KHgTlSe (space group F-43m, cubic)
functional: r²SCAN+rVV10
cell volume (Z = 4): 462.6 Å³

Ca2PdSb (space group P2_1/m, monoclinic)
functional: r²SCAN+rVV10
cell volume V: 211.1 Å³
number of atoms in the cell: 8
volume per atom: 26.39 Å³